Computed values

Q: What does DFT-r2SCAN give for Pd5MnSb (P4/mmm, No. 123)?
A: The energy above the convex hull is 8 meV atom⁻¹, the cohesive energy E_c is 4.18 eV atom⁻¹, the DOS at the Fermi level is 0.26 per eV per atom, the band value of the electronic specific heat coefficient is 4.34 mJ/(mol K²), the crystal density is 10.09 g/cc and the formation enthalpy with spin-orbit coupling is -0.424 eV atom⁻¹.